First-principles data

In4IBr3 [No. 25] was studied in HSEsol, where its magnetic moment per formula unit equals 0.00 μB.